Calculated properties

Task: estimate the PBE+D3 result for B2 MgY.
Answer: volume of the unit cell 52.58 Å³ and number of atoms in the cell 2

Task: estimate the r2SCAN meta-GGA result for NaO₂Tl [R3m].
Answer: volume of the unit cell (hexagonal axes) 166.0 Å³ and number of formula units Z 3

Q: What does r2SCAN+rVV10 give for Br₅In₂Sc [C2/c]?
A: The volume of the unit cell (Z = 4) is 975.4 Å³.

Q: What does SevenNet-l3i5+D3(BJ) (machine-learned potential) give for Ba₂O₁₂Ti₃Zr₂ [R3̄]?
A: The volume of the unit cell (hexagonal axes, Z = 3) is 731.7 Å³ and the volume per atom is 12.84 Å³.

Q: What does r2SCAN+rVV10 give for 1T-NbS₂ [P3̄m1]?
A: The volume of the unit cell (Z = 1) is 58.40 Å³ and the volume per atom is 19.47 Å³.

Task: estimate the optB88-vdW result for K₃Sb [P6₃/mmc].
Answer: volume of the unit cell (Z = 2) 338.6 Å³ and volume per atom 42.33 Å³

Q: What does PBE0 give for CsCl2 [C2/m]?
A: The volume of the unit cell (12 atoms) is 515.9 Å³ and the volume per atom is 42.99 Å³.

Task: estimate the PET-OMat-S (machine-learned potential) result for Co₄Ge₄LuY [Cmmm].
Answer: volume of the unit cell 313.1 Å³ and number of formula units Z 2

Task: estimate the DFT-LDA result for AlLaMgPd₂ [I4̄m2].
Answer: volume of the unit cell 195.0 Å³, number of formula units Z 2 and volume per atom 19.50 Å³

Task: estimate the DFT (PBEsol) result for AlAsPTl [Cc].
Answer: volume of the unit cell 395.5 Å³, number of atoms in the cell 16 and volume per atom 24.72 Å³

Task: estimate the OFR2 result for Ti3Pt [Pm-3n].
Answer: volume of the unit cell (Z = 2) 124.6 Å³ and volume per atom 15.58 Å³

Q: What does r2SCAN meta-GGA give for Co₂HoSi₂ [I4/mmm]?
A: The volume of the unit cell is 142.5 Å³ and the number of formula units Z is 2.

Q: What does r2SCAN meta-GGA give for BaBr₂·2H₂O [C2/c]?
A: The volume of the unit cell (36 atoms) is 577.8 Å³ and the volume per atom is 16.05 Å³.

Q: What does PET-OMAD-S (machine-learned potential) give for Be₃S₅SeZn₃ [P3m1]?
A: The volume of the unit cell is 206.0 Å³ and the number of formula units Z is 1.

Q: What does PET-OMat-S (machine-learned potential) give for AgIn₂Sn [Cmmm] (remark: doubtful: it relaxed to a cell whose proportions differ from the given one's by over 8%)?
A: The volume of the unit cell (8 atoms) is 200.4 Å³ and the volume per atom is 25.05 Å³.

Task: estimate the HSE03 result for CGeTa₃ [Cmcm].
Answer: volume of the unit cell 289.9 Å³ and number of atoms in the cell 20